platinum palladium sulfide (Pt5PdS12) (C2/m, No. 12), ε_[100] = +1.6%, uniaxial | r2SCAN+D3(BJ) | first-shell Pd bond distance (max.) 2.402 Å | strain averaged over the two transverse directions -0.588 %